{"formula": "Hf4InSn", "sg": "Cmmm", "xc": "GAM", "density of electronic states g(E) within roughly 0.2 eV on either side of the Fermi level [states/eV per atom]": 0.540}
{"formula": "ordered In0.4Ga0.6N", "sg": "#44", "xc": "r²SCAN", "volume [A^3/atom]": 12.9}
{"formula": "ordered Sn0.25Ge0.5Si0.25", "sg": "#122", "case": "point defect Al_{Si}", "xc": "the study of a defect (r2SCAN, against HSE06's band edges)", "E_f(defect) at EF = (EV + EC)/2 for the most favorable chemical potentials [eV]": -0.18}
{"formula": "Fm-3m BaF2(110) on Fm-3m PbF2(110), fit 2", "xc": "r2SCAN+rVV10 with HSE06 band edges", "VBO (BaF2 − PbF2) [eV]": -2.13, "CBO (BaF2 − PbF2) [eV]": 1.28}
{"formula": "I-42d ZnSiAs2(100) on F-43m AlP(100), fit 2", "xc": "r2SCAN+rVV10", "distance between the closest film and substrate atoms [Å]": 2.31, "interface dipole potential step [eV]": -0.43}
{"formula": "W2CaO6", "sg": "#62", "xc": "r2SCANh", "mass density [g/cm³]": 7.52, "decomposition energy (negative if stable) [meV per atom]": 98}
{"formula": "Ba2GeSi3O10", "sg": "#4", "xc": "r²SCAN", "mean Ba on-site force constant [N/m]": 86, "mean Ge on-site force constant [N/m]": 630, "mean Si on-site force constant [N/m]": 760, "mean O on-site force constant [N/m]": 324}
{"formula": "C3H4KN7O", "sg": "P21", "case": "(100) surface, ending in 2 H over CN (out of CH2N), half a plane of N4O2, C, 2 H (out of CH2N) and C, from the bulk band edges", "xc": "HSE06", "surface EA [eV]": 1.35}
{"formula": "Al2SiCN2", "sg": "#36", "case": "temperature: 300, grain: 20", "xc": "HSE06", "κL along c at room temperature (HSE06, phonon BTE) [W/m-K]": 214.95}
{"formula": "Ta2Ti3MgN6", "sg": "#12", "xc": "PBEsol", "calculated E_gap [eV]": 0.00}
{"formula": "Al3GaN3As", "sg": "#156", "xc": "SCAN+rVV10", "volume [A^3/atom]": 13.0}
{"formula": "PdRuZr2Sb2", "sg": "#122", "xc": "r²SCAN", "constant-volume specific heat (Cv, 298 K) [J/(g K)]": 0.224}
{"formula": "ordered CaTe0.5Se0.5", "sg": "#166", "case": "at 300 K", "xc": "r2SCAN+rVV10", "median phonon MFP for thermal transport [nm]": 34, "median vg (heat carriers) [km s⁻¹]": 2.2, "median heat-carrier lifetime [ps]": 16}
{"formula": "tantalum(IV) oxide", "sg": "#88", "xc": "r²SCAN", "phonon contribution to the Helmholtz free energy (T = 50 K) [meV per atom]": 65, "phonon contribution to the Helmholtz free energy (T = 100 K) [meV per atom]": 64, "phonon contribution to the Helmholtz free energy (T = 200 K) [meV per atom]": 54, "phonon contribution to the Helmholtz free energy (T = 298 K) [meV per atom]": 37, "phonon contribution to the Helmholtz free energy (T = 600 K) [meV per atom]": -51, "phonon contribution to the Helmholtz free energy (T = 1000 K) [meV per atom]": -223}
{"formula": "Fe17Th2H3", "sg": "#166", "xc": "r²SCAN", "total magnetic moment per atom [Bohr magnetons per atom]": 1.89}
{"formula": "groatite (NaCaMn2H2P3O12)", "xc": "r2SCAN+U", "rms displacement of Na along the a axis at 298 K [Å]": 0.149, "b-axis RMS displacement of Na at 298 K [Å]": 0.165, "rms thermal displacement of Na atoms parallel to c at 298 K [Å]": 0.134, "rms displacement of Ca along the a axis at 298 K [Å]": 0.079, "b-axis RMS displacement of Ca at 298 K [Å]": 0.088, "rms thermal displacement of Ca atoms parallel to c at 298 K [Å]": 0.101}